DFT results

| crystal | symmetry | system | measured | functional | remark | result |
|---|---|---|---|---|---|---|
| monoclinic TaWSe4 | C2/m | two-dimensional (2D) nanosheet, number of layers: 2 | - | PBE+D3(BJ) | - | cleavage energy Ecl 0.62 J/m^2 |
| Li2SrNb2O7 | I4/mmm | - | - | r2SCAN meta-GGA | - | ρ 4.70 g/cm³; energy above the lowest-energy combination of other phases 11 meV per atom; cohesive energy per atom 6.06 eV atom⁻¹ |
| LuO(OH) | Pmn21 | - | - | r2SCAN+rVV10 | - | theoretical Eg^dir 4.90 eV |
| orthorhombic WTaC2 | Imm2 | - | - | r2SCAN meta-GGA | - | formation energy from the elements -0.26 eV atom⁻¹ |
| hexagonal La3CuAl3Ge2 | P-62m | - | - | DFT (PBEsol) | - | electrical resistivity of a square nanowire 8 nm wide at 300 K 101.9 μΩ cm |
| cubic Cr3Mo | Fm-3m | - | - | LAK | - | formation energy from the elements 0.50 eV atom⁻¹ |
| cubic Mo | Im-3m | - | electron–phonon coupling constant 0.41 (bcc, by McMillan's formula, from McMillan equation with mu* = 0.13) | DFT (PBEsol) | doubtful | electron-phonon mass enhancement parameter λ 0.430 |
| TaOF3 | P21 | - | - | r2SCAN+rVV10 | - | total magnetic moment per atom 0.00 Bohr magnetons per atom |